Simulation summary

According to HSE06 hybrid DFT, SrHOCl (No. 186) has a unit cell volume (Z = 2) of 150.1 Å³.